Computed values

formula	symmetry	functional	result
CuIn<sub>3</sub>N<sub>2</sub>S<sub>2</sub>	P-4m2, no. 115	r2SCAN+SOC	unit cell volume 145.5 Å³; number of atoms in the cell 8
WSi<sub>2</sub>As<sub>2</sub>P<sub>2</sub>	R3m, no. 160	rev-vdW-DF2	cell volume (hexagonal axes) 420.0 Å³; number of formula units Z 3
Ti3Cu2Ru	Pmmn	PW91	cell volume (12 atoms) 176.3 Å³; volume per atom 14.69 Å³
C15 CaAl<sub>2</sub>	-	vdW-DF-cx	cell volume V (Z = 8) 503.3 Å³